Simulation summary

[WC] alpha-magnesium antimonide, +2% uniaxial strain along [11-20] (remark: doubtful: the gap is so narrow that the bands may be crossed or inverted): calculated lowest direct bandgap = 0.997 eV